DFT results

formula; space group; system; functional; result
BaAg2Sn2; #139; -; r²SCAN; "highest Γ-point phonon frequency without LO–TO splitting 152 1/cm; frequency of the lowest-lying optical mode 16 1/cm; vibrational frequency of barium moving in phase with its own copies 79 1/cm"
Ce3Te4; #220; -; a learned potential, quasi-harmonic to first order, on a structure that the potential relaxed and DFT didn't; "αL (directional avg., 300 K, ML potential) 14.4 10⁻⁶/K; linear thermal expansivity α averaged over 300–1000 K with a machine-learned force field 14.6 10⁻⁶/K; average Grüneisen parameter at 300 K from a machine-learning potential 1.89; thermal pressure coefficient at 300 K from a machine-learning potential 2.51 MPa/K; a-axis CTE at 300 K (MLIP) 14.4 10⁻⁶/K; αb (300 K, MLIP) 14.4 10⁻⁶/K"
RbAlS2; #15; -; GGA-PBE; E_f -1.32 eV per atom
zincblende HgO; -; temperature: 300, doping: 20; scattering in proportion to the density of states in r²SCAN with spin-orbit coupling; "Seebeck coefficient at 300 K and an electron concentration of 10²⁰ cm⁻³ with a scattering rate proportional to the density of states -252 μV K⁻¹; p-type Seebeck coefficient S (10²⁰ cm⁻³, 300 K, DOS-proportional scattering) 252 μV K⁻¹"